PET-OMat-S (machine-learned potential) predicts that Hf3TiPb2 (Fmm2) has a unit cell volume of 545.9 Å³, a number of atoms in the cell of 24 and a volume per atom of 22.75 Å³.
WC predicts that ordered Ba0.5Sr0.5WO4 (#82) has a unit cell volume of 372.6 Å³ and a number of atoms in the cell of 24.
r²SCAN+rVV10 predicts that Zn3K2Se4 (#115) has a unit cell volume of 221.0 Å³, a number of formula units Z of 1 and a volume per atom of 24.55 Å³.
PET-OMat-S (machine-learned potential) predicts that Mg2BiN (R-3m) has a unit cell volume (hexagonal axes, 12 atoms) of 216.6 Å³.
GGA-PBEsol predicts that SrHfP2 (R-3m) has a unit cell volume (hexagonal axes) of 262.3 Å³ and a number of atoms in the cell of 12.
r²SCAN gives PbGeO3 (lead metagermanate) (#148) a unit cell volume (hexagonal axes) of 1543 Å³ and a number of atoms in the cell of 90.
r²SCAN gives NbTi2ZrSi8 (#25) a unit cell volume (12 atoms) of 179.9 Å³.
HSE predicts that TiMoSi2C4 (P3m1) has a unit cell volume (Z = 1) of 92.55 Å³ and a volume per atom of 11.57 Å³.
GGA-PBE predicts that NbZr2HfN4 (#65) has a unit cell volume (16 atoms) of 188.4 Å³.
r²SCAN gives MgTeO4 (#13) a unit cell volume of 131.3 Å³ and a number of formula units Z of 2.
r²SCAN gives Ga5Fe12V6Ge (#65) a unit cell volume (48 atoms) of 583.7 Å³.
r²SCAN gives HfZr2N (Cmc21) a unit cell volume (16 atoms) of 286.5 Å³.